{"formula": "LaYCu2S4", "sg": "P-3m1", "xc": "DFT-PBEsol", "cell volume (Z = 1) [Å³]": 214.3, "volume per atom [Å³]": 26.79}
{"formula": "RbNa3Tl", "sg": "Cmmm", "xc": "r2SCAN+rVV10", "volume of the conventional unit cell (20 atoms) [Å³]": 831.2}
{"formula": "Nb2Ru3Ge2", "sg": "R3m", "xc": "DFT-PBE", "unit-cell volume (hexagonal axes, Z = 3) [Å³]": 338.5, "volume per atom [Å³]": 16.12}
{"formula": "CaGdPd2As2", "sg": "P63/mmc", "xc": "DFT-r2SCAN", "unit-cell volume [Å³]": 251.4, "number of atoms in the cell": 12, "volume per atom [Å³]": 20.95}
{"formula": "Zr2HfN", "sg": "P63/mmc", "xc": "DFT-PBEsol", "cell volume (8 atoms) [Å³]": 138.9}
{"formula": "CsSiO2(OH)", "sg": "Cc", "xc": "r2SCAN+rVV10", "conventional cell volume [Å³]": 360.5, "number of atoms in the cell": 24, "volume per atom [Å³]": 15.02}
{"formula": "24R-ZnS", "sg": "R3m", "xc": "DFT-PBE", "volume of the conventional unit cell (hexagonal axes) [Å³]": 969.1, "number of atoms in the cell": 48, "volume per atom [Å³]": 20.19}
{"formula": "AuBi3O6", "sg": "P2/m", "xc": "DFT-PBEsol", "cell volume V (10 atoms) [Å³]": 152.4}